SrPbSe2 (space group R-3m) was studied in DFT (LDA), where its unit cell volume (hexagonal axes) equals 344.9 Å³ and its number of atoms in the cell equals 12.